crystal  space group  system  theory  remark  result
orthorhombic AgNiCa  Imma  -  DFT (r2SCAN)  -  resistivity × MFP, worst axis 18.2 ×10⁻¹⁶ Ω m²
trigonal Nb6Mg3O11  P-3m1  C_{O} defect, Wyckoff position 3f (0.5, 0, 0.5)  hybrid DFT (HSE06)  further charges may be stable  transition level ε(−1/0) measured from the VBM 0.75 eV; transition level ε(−1/0) measured down from the CBM 0.48 eV; transition level ε(−2/−1) measured from the VBM 1.02 eV; transition level ε(−2/−1) measured down from the CBM 0.21 eV
orthorhombic VCa2O4  Pbam  -  r2SCAN+U  -  magnon bandwidth W 58 meV
MgZn2-type Cd2Ca  -  -  DFT (r2SCAN)  -  room-temperature resistivity 19 uOhm cm
Sr4Pd2Ag5  P2/m  -  DFT (r2SCAN)  -  σ_abs/V for a small spherical nanoparticle in water at λ = 400–700 nm 30 μm²/μm³; σ_abs/V for a small spherical nanoparticle in water at λ = 700–1350 nm 9.6 μm²/μm³
rhombohedral GaCu6  R-3m  -  DFT (PBEsol)  -  V/N 12 Å³ per atom
monoclinic lanthanum zirconate (La2Zr2O7)  C2/m  300 K  DFT (r2SCAN)  -  median heat-carrier MFP 33 nm; median vg of heat-carrying phonons 2.9 km/s; median τph (heat carriers) 10 ps
Rb2(OH)Br  P21/m  -  r2SCAN+rVV10  -  abs(CQ) for H 0.316 MHz; highest H NQR frequency 0.238 MHz; Br-site Vzz -1.75 ×10²¹ V/m²; (Vxx − Vyy)/Vzz at the Br site 0.16; abs(CQ) for Br 13.0 MHz; highest Br NQR frequency 6.55 MHz